DFT results

[GGA-PBE] TiRuAgAl [F-43m, no. 216]: volume of the unit cell = 245.4 Å³, number of atoms in the cell = 16
[r²SCAN] FeAl6 [Cmcm, no. 63]: volume of the conventional unit cell = 409.1 Å³, number of formula units Z = 4, volume per atom = 14.61 Å³
[r²SCAN] strontium disulfide (SrS2) [C2/c, no. 15]: unit cell volume (Z = 4) = 308.4 Å³, volume per atom = 25.70 Å³
[AM05] zinc silicate (Zn2SiO4) [I-42m, no. 121]: unit cell volume (Z = 2) = 170.9 Å³
[r²SCAN] NaB12 [Fm-3m, no. 225]: conventional cell volume = 416.0 Å³, number of formula units Z = 4
[PET-OMat-S (machine-learned potential)] LaPuBr6 [P-3]: conventional cell volume = 501.5 Å³, number of formula units Z = 2, volume per atom = 31.34 Å³
[MACE-MPA-0 (machine-learned potential)] Ti3Cu7 [C2/m, no. 12]: volume of the conventional unit cell (20 atoms) = 273.3 Å³, volume per atom = 13.66 Å³
[r2SCAN+rVV10] BaZn2Si [R3m]: volume of the unit cell (hexagonal axes) = 281.4 Å³, number of formula units Z = 3